r2SCAN predicts that RbK₂OsO₄ (space group I4̄m2) has a volume of 19 Å³ per atom.
HSE06 + spin-orbit coupling predicts that the CdSe/Cd₀.₅Hg₀.₅Se interface grown on Hg₀.₀₆₂₅Cd₀.₉₃₇₅Se(110) has an electron barrier from the first layer into the second of -0.569 eV, a hole barrier from the first layer into the second of -0.299 eV, a calculated first layer's gap of 1.385 eV and a calculated second layer's gap of 0.517 eV.
r2SCAN predicts that Rb₂BO₂(OH) (space group Pnma) has an energy above hull of 0.0 meV/atom, a cohesive energy of 4.65 eV/atom and a density of 3.39 g/cm³.
HSE06 gives TaVMoRu (space group P4mm) (+0.5% biaxial strain in the (100) plane) a calculated band gap of 0.0 eV.
r2SCAN predicts that Ca₂Ag₃Ga₄Sn (space group P4̄m2) has a permittivity at 633 nm (ε1) of -1.8 and a permittivity at 633 nm (ε2) of 16.
RPBE predicts that the (100) surface of BaCdSn3 (space group I4mm) has an adsorption energy of H by RPBE of 0.29 eV, an adsorption energy of OH by RPBE of -0.24 eV and an adsorption energy of H less that of OH by RPBE of 0.54 eV.
r2SCAN predicts that Ba₂Co₂Ge₂C (space group P1̄) (remark: metallic, and in good metals electrons carry most of the heat) has a bulk over shear modulus of 1.96, a longitudinal sound speed of 3.90 km/s, a transverse sound speed of 2.15 km/s, a mean sound speed of 2.40 km/s, a Debye temperature of 256 K and a minimum lattice thermal conductivity of 0.59 W/(m K).
r2SCAN predicts that Ni3RhGa4 (space group I4/mmm) has an electrons per atom (filled shells, Ni 3d) of 8.9, a band centre from the Fermi level (filled shells, Ni 3d) of -2.18 eV, an electrons per atom (filled shells, Rh 4d) of 8.4, a band centre from the Fermi level (filled shells, Rh 4d) of -3.20 eV, an electrons per atom (filled shells, Ga 4s) of 1.0 and a band centre from the Fermi level (filled shells, Ga 4s) of -7.98 eV.
r2SCAN predicts that Nd₂Ir₇ (space group R3̄m) has a nearest neighbours (Ir–Ir) of 2.61 Å and a nearest neighbours (Nd–Ir) of 3.07 Å.
r²SCAN+U predicts that the (110) facet of columbite-type NiNb₂O₆ (O termination above O and NiNb) has a surface energy of 1.2 J/m².
HISS predicts that Fe substituting for Ni in GdNi2O4 (space group I41/a) (1 in 8) has a net spin moment of the cell of 34 μB and a largest spin moment on one atom of 6.942 μB.
PBEsol predicts that Ca3InTe4 (space group Pm-3m) has a density of 5.01 g/cm³, an energy above competing phases of 26 meV/atom and a states at Fermi level of 0.16 per eV per atom.